Mg₃Pd₄Ga₂ in P-3m1
functional: SOGGA
cell volume (9 atoms): 135.8 Å³
volume per atom: 15.09 Å³

TiGe3N4O2 in P1
functional: PBEsol
volume of the unit cell (Z = 1): 146.3 Å³

LaLuV₂O₈ in I-4m2
functional: PET-MAD-S 1.6 (machine-learned potential)
unit cell volume (Z = 2): 334.7 Å³

HfNbN₂ in P-6m2
functional: PBEsol
unit cell volume: 44.49 Å³
number of atoms in the cell: 4

Ge₂N₂O in Cmc2₁
functional: PBEsol
unit cell volume: 279.4 Å³
number of atoms in the cell: 20

Hg₂Zn₃S₂Te₃ in R3m
functional: Stillinger-Weber (force field)
cell volume (hexagonal axes, 30 atoms): 801.0 Å³
volume per atom: 26.70 Å³

RbReO₄ in P2₁/c
functional: r2SCAN
volume of the conventional unit cell (24 atoms): 474.7 Å³

In₅Al₃N₈ in P1
functional: r2SCAN
cell volume V (16 atoms): 214.8 Å³

Zn4PTe2I in I-4
functional: r2SCAN
unit cell volume (16 atoms): 432.6 Å³
volume per atom: 27.04 Å³

WPtS₂Te₂ in Cm
functional: PBE
volume of the conventional unit cell (Z = 4): 570.8 Å³

Pt₂ZrIn in P6₃/mmc
functional: r2SCAN
unit cell volume: 149.8 Å³
number of formula units Z: 2

NaBaNiH₃ in P6₃/mmc
functional: r2SCAN
cell volume (Z = 2): 173.2 Å³